First-principles data

1. HgZn2Te3 (Cc): DFT-HSE06 valence-band N_v*K* at the HSE06 level 1.5, m_h* in the lightest direction (HSE06) 0.40 m₀, HSE06-calculated hole mass m_h along the highest-mass direction 0.49 m₀, smallest HSE06-calculated vertical energy distance from the hole band to the next band near the VB edge 0.01 eV, assured hole Fermi surface complexity factor (HSE06) 1.5, assured HSE06 hole DOS effective mass 0.59 m₀